Simulation summary

When cubic Ag₂CaSn (space group Fm3̄m) is calculated with HSE06, the lowest optical phonon at the zone centre (negative if imaginary) is 76.84 cm⁻¹. When tetragonal Au₂LaZn₂ (space group I4/mmm) is calculated with HSE06, the lowest optical phonon at the zone centre (negative if imaginary) is 56.70 cm⁻¹. When monoclinic BiGe₂SbSe₅ (space group Cm) is calculated with PBEsol, the lowest optical phonon at the zone centre (negative if imaginary) is -45.10 cm⁻¹. We ran vdW-DF2 on cubic BaGeSr (space group F4̄3m) and found that its lowest optical phonon at the zone centre (negative if imaginary) is 93.06 cm⁻¹. We ran r2SCAN on Ti4Pt3NiGe4 (space group R3m) and found that its lowest optical phonon at the zone centre (negative if imaginary) is 59.29 cm⁻¹, its mean lattice thermal conductivity at 300 K is 15.33 W/(m K), its lattice thermal conductivity across the c axis at 300 K is 17.72 W/(m K) and its mean lattice thermal conductivity at 300 K with a single isotope of each element is 15.73 W/(m K). We ran MACE-MPA-0 (machine-learned potential) on tetragonal Cr₅Ga₂Zr (space group P4̄m2) and found that its lowest optical phonon at the zone centre (negative if imaginary) is 114.2 cm⁻¹. In the lab, LiInS2 (Pna21) shows a refractive index of 2.1538 (single crystal, at 1600 nm, greatest principal value, as-grown). We ran r2SCAN on chalcopyrite LiInS2 (space group I-42d) and found that its lowest optical phonon at the zone centre (negative if imaginary) is 88.03 cm⁻¹, its mean electronic relative permittivity is 4.615, its long-wavelength refractive index (mean over directions) is 2.148 and its birefringence (extraordinary less ordinary index) is 0.062. We ran PBEsol on tetragonal Nb₅Ni (space group P4/mmm) and found that its lowest optical phonon at the zone centre (negative if imaginary) is 67.89 cm⁻¹. When InGa3P3Bi (space group R3m) is calculated with PBEsol, the lowest optical phonon at the zone centre (negative if imaginary) is 13.23 cm⁻¹. When monoclinic AgO₆Y₃ (space group P2/m) is calculated with r2SCAN, the lowest optical phonon at the zone centre (negative if imaginary) is -150.7 cm⁻¹, the mean electronic relative permittivity is 5.023 and the long-wavelength refractive index (mean over directions) is 2.241. When monoclinic ordered InTe₀.₂₅Se₀.₅S₀.₂₅ (space group Cm) ((100) in-plane biaxial strain of -4.5%, no out-of-plane cell relaxation) is calculated with HSE06+D3(BJ), the lowest optical phonon at the zone centre (negative if imaginary) is 39.85 cm⁻¹. We ran EAM (force field) on tetragonal PdPtZr₄ (space group P4/mmm) and found that its lowest optical phonon at the zone centre (negative if imaginary) is 67.15 cm⁻¹.